DFT results

Task: estimate the PET-OMat-S (machine-learned potential) result for Cr4Sn2CN (space group P-3m1).
Answer: cell volume (Z = 1) 103.7 Å³